{"formula": "Pt3Cu8", "sg": "C2/m, No. 12", "xc": "DFT (r2SCAN)", "cell volume (22 atoms) [Å³]": 277.6, "volume per atom [Å³]": 12.62}
{"formula": "RuNiCu", "sg": "P3m1, No. 156", "xc": "DFT (PBEsol)", "unit cell volume (Z = 1) [Å³]": 35.73}
{"formula": "Cu3AuBr4", "sg": "I4/mmm", "xc": "PET-OMAD-S (machine-learned potential)", "unit-cell volume (16 atoms) [Å³]": 313.4, "volume per atom [Å³]": 19.59}
{"formula": "La2RuPdGe2", "sg": "P-4m2", "xc": "DFT (r2SCAN)", "volume of the conventional unit cell [Å³]": 132.8, "number of atoms in the cell": 6}
{"formula": "UAuSn", "sg": "P63/mmc, No. 194", "xc": "PET-OMat-S (machine-learned potential)", "volume of the conventional unit cell (6 atoms) [Å³]": 133.7}
{"formula": "SrCaCdAsSb", "sg": "Cmc21, No. 36", "xc": "vdW-DF-cx", "unit cell volume (Z = 4) [Å³]": 570.4, "volume per atom [Å³]": 28.52}
{"formula": "CuAlSiTe4", "sg": "I-4, No. 82", "xc": "r²SCAN+rVV10", "unit-cell volume (14 atoms) [Å³]": 407.0}
{"formula": "InAl2As3", "sg": "P3m1, No. 156", "xc": "optB88-vdW", "unit cell volume [Å³]": 155.0, "number of atoms in the cell": 6}
{"formula": "hexagonal Pd2Ge", "sg": "P-62m, No. 189", "xc": "r²SCAN+D4", "volume of the unit cell [Å³]": 134.2, "number of formula units Z": 3}
{"formula": "Ba4BiSb", "sg": "I4mm, No. 107", "xc": "PET-MAD-S 1.6 (machine-learned potential)", "volume of the conventional unit cell (Z = 2) [Å³]": 524.4}
{"formula": "Cu4In7Sb", "sg": "R3m, No. 160", "xc": "SevenNet-0 (machine-learned potential)", "unit cell volume (hexagonal axes, Z = 3) [Å³]": 800.4}
{"formula": "ErNi5Si3", "sg": "Pnma, No. 62", "xc": "DFT (r2SCAN)", "cell volume V [Å³]": 455.4, "number of atoms in the cell": 36, "volume per atom [Å³]": 12.65}